Calculated properties

triclinic C<sub>8</sub>H<sub>11</sub>Br<sub>3</sub>Ti (P-1) | r2SCAN+rVV10 | Ti 3d orbital occupancy per atom 2.5 | C 2p orbital occupancy per atom 3.2 | H 1s orbital occupancy per atom 0.7 | hydrogen 1s band centre (filled states only, valence band top at zero) -4.91 eV | Br 4p orbital occupancy per atom 5.4 | bromine 4p band centre (filled states only, valence band top at zero) -1.79 eV
Ba2PdPt3 (R-3m) | r²SCAN | Ba 5p orbital occupancy per atom 5.9 | occupied Ba 5p band center relative to the Fermi level -13.81 eV | Pd 4d orbital occupancy per atom 9.5 | occupied Pd 4d band center relative to the Fermi level -2.86 eV | Pt 5d orbital occupancy per atom 9.2 | occupied Pt 5d band center relative to the Fermi level -3.03 eV
orthorhombic RbAgPuS<sub>3</sub> (Cmcm) | r2SCAN+rVV10 | Rb 4p orbital occupancy per atom 6.0 | rubidium 4p band centre (filled states only, valence band top at zero) -10.62 eV | Ag 4d orbital occupancy per atom 9.7 | silver 4d band centre (filled states only, valence band top at zero) -4.02 eV | Pu 6d orbital occupancy per atom 2.5 | Pu 5f orbital occupancy per atom 5.1
monoclinic CeFeCl<sub>6</sub> (C2/m) | r2SCAN+U+rVV10 | Ce 5d orbital occupancy per atom 1.9 | Ce 4f orbital occupancy per atom 1.0 | cerium 4f band centre (filled states only, valence band top at zero) -1.54 eV | Fe 3d orbital occupancy per atom 6.2 | iron 3d band centre (filled states only, valence band top at zero) -3.63 eV | Cl 3p orbital occupancy per atom 5.4
rhombohedral EuNb<sub>2</sub>V<sub>2</sub>O<sub>11</sub> (R-3m) | r²SCAN | Eu 5d orbital occupancy per atom 0.8 | occupied Eu 5d band center relative to the Fermi level -5.36 eV | Eu 4f orbital occupancy per atom 6.6 | occupied Eu 4f band center relative to the Fermi level -0.37 eV | Nb 4d orbital occupancy per atom 2.5 | occupied Nb 4d band center relative to the Fermi level -6.55 eV
orthorhombic AcAg<sub>2</sub>BSe<sub>4</sub> (I222) | r²SCAN | Se 4p orbital occupancy per atom 4.5 | selenium 4p band centre (filled states only, valence band top at zero) -4.07 eV
cubic Ti<sub>3</sub>IrN (Pm-3m) | r²SCAN | Ti 3d orbital occupancy per atom 2.7 | occupied Ti 3d band center relative to the Fermi level -2.30 eV | Ir 5d orbital occupancy per atom 8.0 | occupied Ir 5d band center relative to the Fermi level -2.69 eV | N 2p orbital occupancy per atom 4.2 | occupied N 2p band center relative to the Fermi level -5.50 eV
tetragonal KAu<sub>3</sub>In<sub>4</sub> (P4/mmm) | r²SCAN | In 5p orbital occupancy per atom 2.0 | occupied In 5p band center relative to the Fermi level -3.36 eV
Ca2LaSiN (P4/mmm) | r²SCAN | La 5d orbital occupancy per atom 2.0 | occupied La 5d band center relative to the Fermi level -2.14 eV | La 4f orbital occupancy per atom 0.2 | occupied La 4f band center relative to the Fermi level -1.72 eV | Si 3p orbital occupancy per atom 3.7 | occupied Si 3p band center relative to the Fermi level -1.34 eV
orthorhombic Y<sub>6</sub>Ru<sub>5</sub>Pt (Immm) | r²SCAN | Y 4d orbital occupancy per atom 2.0 | occupied Y 4d band center relative to the Fermi level -1.94 eV | Ru 4d orbital occupancy per atom 7.5 | occupied Ru 4d band center relative to the Fermi level -1.45 eV | Pt 5d orbital occupancy per atom 9.0 | occupied Pt 5d band center relative to the Fermi level -3.47 eV
monoclinic Sc<sub>3</sub>InO (Cm) | r²SCAN | O 2p orbital occupancy per atom 4.9 | occupied O 2p band center relative to the Fermi level -6.52 eV
trigonal CaLa<sub>2</sub>As<sub>3</sub> (P-3m1) | r2SCAN+rVV10 | La 5d orbital occupancy per atom 2.0 | La 4f orbital occupancy per atom 0.2 | occupied La 4f band center relative to the Fermi level -0.71 eV | As 4s orbital occupancy per atom 1.6 | occupied As 4s band center relative to the Fermi level -9.14 eV | As 4p orbital occupancy per atom 4.1
PbUCl6 (P-31c) | r2SCAN+U | Pb 6s orbital occupancy per atom 2.0 | lead 6s band centre (filled states only, valence band top at zero) -6.62 eV | Pb 6p orbital occupancy per atom 1.1 | U 6d orbital occupancy per atom 2.1 | U 5f orbital occupancy per atom 2.7 | uranium 5f band centre (filled states only, valence band top at zero) -0.81 eV
Ce2Cu2Cd (C2/m) | r²SCAN | Ce 5d orbital occupancy per atom 2.5 | occupied Ce 5d band center relative to the Fermi level -1.92 eV | Ce 4f orbital occupancy per atom 1.2 | occupied Ce 4f band center relative to the Fermi level -0.34 eV | Cu 3d orbital occupancy per atom 9.7 | occupied Cu 3d band center relative to the Fermi level -3.35 eV
TiIrPdCu (F-43m) | r²SCAN | Ti 3d orbital occupancy per atom 2.7 | occupied Ti 3d band center relative to the Fermi level -2.93 eV | Ir 5d orbital occupancy per atom 8.1 | occupied Ir 5d band center relative to the Fermi level -3.13 eV | Pd 4d orbital occupancy per atom 9.2 | occupied Pd 4d band center relative to the Fermi level -3.96 eV
monoclinic Ra<sub>2</sub>CeNbO<sub>6</sub> (C2/m) | r2SCAN+U | O 2p orbital occupancy per atom 4.9 | oxygen 2p band centre (filled states only, valence band top at zero) -4.45 eV
Cs3AuSe2 (R-3c) | r2SCAN+rVV10 | Cs 5p orbital occupancy per atom 6.0 | cesium 5p band centre (filled states only, valence band top at zero) -8.55 eV | Au 5d orbital occupancy per atom 9.6 | gold 5d band centre (filled states only, valence band top at zero) -3.13 eV | Se 4p orbital occupancy per atom 5.2 | selenium 4p band centre (filled states only, valence band top at zero) -1.19 eV
monoclinic NiTeO<sub>4</sub> (P2/m) | r2SCAN+U+rVV10 | Ni 3d orbital occupancy per atom 8.2 | nickel 3d band centre (filled states only, valence band top at zero) -2.69 eV | Te 5s orbital occupancy per atom 0.8 | tellurium 5s band centre (filled states only, valence band top at zero) -10.37 eV | Te 5p orbital occupancy per atom 1.3 | tellurium 5p band centre (filled states only, valence band top at zero) -6.27 eV
La11Ag9Au4 (Cmmm) | r²SCAN | La 5d orbital occupancy per atom 2.3 | occupied La 5d band center relative to the Fermi level -1.93 eV | La 4f orbital occupancy per atom 0.2 | occupied La 4f band center relative to the Fermi level -1.88 eV | Ag 4d orbital occupancy per atom 9.7 | occupied Ag 4d band center relative to the Fermi level -4.88 eV
monoclinic Rb<sub>2</sub>(SH)Br (P2<sub>1</sub>/m) | r2SCAN+rVV10 | Br 4p orbital occupancy per atom 5.8 | bromine 4p band centre (filled states only, valence band top at zero) -1.35 eV
cubic ScRhCuZn (F-43m) | r²SCAN | Sc 3d orbital occupancy per atom 2.0 | occupied Sc 3d band center relative to the Fermi level -2.56 eV | Rh 4d orbital occupancy per atom 8.6 | occupied Rh 4d band center relative to the Fermi level -2.53 eV | Cu 3d orbital occupancy per atom 9.7 | occupied Cu 3d band center relative to the Fermi level -3.46 eV
Ba7RhAu4 (Cm) | r²SCAN | Ba 5p orbital occupancy per atom 6.0 | occupied Ba 5p band center relative to the Fermi level -14.24 eV | Rh 4d orbital occupancy per atom 9.1 | occupied Rh 4d band center relative to the Fermi level -1.65 eV | Au 5d orbital occupancy per atom 9.9 | occupied Au 5d band center relative to the Fermi level -4.68 eV
tetragonal Li<sub>2</sub>PbZrF<sub>8</sub> (I-4) | r²SCAN | Pb 6s orbital occupancy per atom 1.9 | lead 6s band centre (filled states only, valence band top at zero) -3.83 eV | Pb 6p orbital occupancy per atom 0.6 | lead 6p band centre (filled states only, valence band top at zero) -3.54 eV | Zr 4d orbital occupancy per atom 1.4 | zirconium 4d band centre (filled states only, valence band top at zero) -4.08 eV
orthorhombic NaLiSc<sub>2</sub>F<sub>8</sub> (Cmmm) | r²SCAN | Sc 3d orbital occupancy per atom 1.0 | scandium 3d band centre (filled states only, valence band top at zero) -2.13 eV | F 2p orbital occupancy per atom 5.6 | fluorine 2p band centre (filled states only, valence band top at zero) -1.32 eV
triclinic BaAu(HF<sub>2</sub>)F<sub>4</sub> (P-1) | r²SCAN | F 2p orbital occupancy per atom 5.6 | fluorine 2p band centre (filled states only, valence band top at zero) -2.41 eV
LaCuGe3 (P2/m) | r²SCAN | Ge 4s orbital occupancy per atom 1.4 | occupied Ge 4s band center relative to the Fermi level -8.85 eV | Ge 4p orbital occupancy per atom 2.8 | occupied Ge 4p band center relative to the Fermi level -3.33 eV
C₄H₆AgN₃ (I4̄2d, tetragonal) | r2SCAN+rVV10 | Ag 4d orbital occupancy per atom 9.8 | silver 4d band centre (filled states only, valence band top at zero) -2.65 eV | C 2p orbital occupancy per atom 2.7 | carbon 2p band centre (filled states only, valence band top at zero) -5.94 eV | N 2p orbital occupancy per atom 3.6 | nitrogen 2p band centre (filled states only, valence band top at zero) -4.98 eV
monoclinic MoP<sub>4</sub> (molybdenum tetraphosphide) (C2/c) | r²SCAN | Mo 4d orbital occupancy per atom 5.6 | occupied Mo 4d band center relative to the Fermi level -3.01 eV | P 3p orbital occupancy per atom 3.3 | occupied P 3p band center relative to the Fermi level -5.38 eV
hexagonal Zr<sub>3</sub>PdPt<sub>2</sub>Zn<sub>3</sub> (P-62m) | r²SCAN | Zn 3d orbital occupancy per atom 9.9 | occupied Zn 3d band center relative to the Fermi level -7.28 eV
tetragonal ScPdSn<sub>4</sub> (I4/mcm) | r²SCAN | Sn 5p orbital occupancy per atom 2.6 | occupied Sn 5p band center relative to the Fermi level -3.00 eV
tetragonal La<sub>7</sub>GeBi<sub>2</sub>N<sub>2</sub> (I4/mmm) | r2SCAN+rVV10 | Ge 4p orbital occupancy per atom 2.9 | occupied Ge 4p band center relative to the Fermi level -1.95 eV | Bi 6s orbital occupancy per atom 1.6 | occupied Bi 6s band center relative to the Fermi level -10.99 eV | Bi 6p orbital occupancy per atom 3.7 | occupied Bi 6p band center relative to the Fermi level -2.54 eV
PrAs (P4/mmm) | r2SCAN+rVV10 | Pr 5d orbital occupancy per atom 2.1 | As 4s orbital occupancy per atom 1.6 | occupied As 4s band center relative to the Fermi level -10.59 eV | As 4p orbital occupancy per atom 3.7 | occupied As 4p band center relative to the Fermi level -2.59 eV